According to at 0 K, r2SCAN+rVV10, orthorhombic AsO2Tl in Pca21 has a largest clamped electro-optic coefficient of 7.60 pm/V, a largest n³r at constant strain of 70.8 pm/V and a clamped n³r/ε in the optimal direction (ε parallel to the applied field) of 6.79 pm/V.